Computed values

orthorhombic ZnTe₂O₅ (Pbcn) / MACE-MPA-0 (machine-learned potential) / unit cell volume: 490.6 Å³ / number of atoms in the cell: 32
tetragonal Ga₂SrTe₄ (I422) / r²SCAN+rVV10 / unit cell volume (Z = 2): 455.7 Å³ / volume per atom: 32.55 Å³
pyrochlore Ce₂La₂O₇ / DFT (r2SCAN) / unit cell volume: 1400 Å³ / number of formula units Z: 8 / volume per atom: 15.91 Å³
orthorhombic HfZr₃O₈ (Pmm2) / DFT-PBEsol / unit cell volume (12 atoms): 132.2 Å³
tetragonal WTi₃C₄ (I4/mmm) / DFT (r2SCAN) / unit cell volume (Z = 2): 161.6 Å³
rhombohedral AgNi₄ (R3̄m) / AM05 / unit cell volume (hexagonal axes, 15 atoms): 175.3 Å³
TeCrO6 (Pm) / r²SCAN+rVV10 / unit cell volume: 110.0 Å³ / number of atoms in the cell: 8 / volume per atom: 13.74 Å³
hexagonal Zn₆ScMg₂ (P6/mmm) / hybrid DFT (HSE06) / unit cell volume: 156.4 Å³ / number of formula units Z: 1